DFT results

DFT (r2SCAN) run on monoclinic VCr₂S₄ in C2/m finished: energy above hull = 0.0 meV/atom, cohesive energy = 4.51 eV/atom, density = 4.01 g/cm³
r2SCAN+U run on monoclinic Ni₄ZnO₅ in C2/m, T/K = 600 finished: frequency below which heat is carried (50%) = 78 cm-1, frequency below which heat is carried (90%) = 247 cm-1
DFT (PBEsol) run on Hf3Fe2CuSn3 in P-62m finished: largest atomic moment = 1.24 μB, magnetisation = 0.00 T, size of the spin polarisation at Fermi level = 0.00 %, lead of parallel spins over the best other order = -30 meV per magnetic atom
rev-vdW-DF2 run on orthorhombic GaLiO₂ in Pna2₁ finished: formation energy = -2.14 eV per atom
DFT (r2SCAN) run on tetragonal Mg₄BaSi₃ in P4/mmm finished: highest mode slope = 9.7 cm-1/GPa, highest mode Gruneisen parameter = 1.38, least Gruneisen parameter of modes from 50 cm-1 = 0.8, bulk modulus = 55 GPa
DFT (r2SCAN) run on (120) orthorhombic PdCa₂O₄ surface in Pbam, top layer a half-occupied layer of Pd, then O finished: outer atoms move out from slab middle (Pd) = -0.66 Å
hybrid DFT (HSE06) run on LiHfIrSi in F-43m finished: calculated smallest direct gap = 3.089 eV
DFT (r2SCAN) run on Sr2Fe2OS2Cl2 in I4/mmm finished: magnetic moment = 0.89 μB per atom